[GGA-PBEsol] monoclinic SnMg2SiN4 (space group Pc, no. 7): cell volume V = 195.4 Å³, number of atoms in the cell = 16
[GGA-PBEsol] CsRbSnI6 (space group P4/nmm): cell volume V (18 atoms) = 760.5 Å³, volume per atom = 42.25 Å³